Q: What does r²SCANh give for In24Al7BN32 in P1?
A: The magnetic moment per formula unit is 0.00 μB.

Task: estimate the DFT (r2SCAN) result for CsPt2Ge in No. 194.
Answer: magnetic moment per formula unit 0.00 μB

Q: What does DFT (r2SCAN) give for Fe3Sn7 in No. 229?
A: The magnetic moment per formula unit is 0.00 μB.

Q: What does DFT (r2SCAN) give for Hf10N13 in No. 12?
A: The magnetic moment per formula unit is 0.00 μB.